At the r2SCANh level, HgGe₅Si₂SbAs [No. 44] shows a formation energy of 0.07 eV/atom. According to r2SCAN+rVV10, CrHf₃S₈ [No. 166] has a log moment slope with log volume of 0.23 and a hydrostatic bulk modulus of 32.9 GPa.